Simulation summary

crystal & symmetry & case & theory & a [Å] & unit-cell parameter b [Å] & lattice parameter c [Å] & volumetric mass density [g cm⁻³] & mean nearest-neighbour distance [Å] & smallest first-neighbour distance of yttrium [Å] \\
\hline
LaYMo$_2$N$_6$ & Pm, monoclinic & +1.2% axial strain in the [001] direction & r²SCAN & 5.667 & 3.758 & 8.044 & 5.162 & 1.962 & 2.356 \\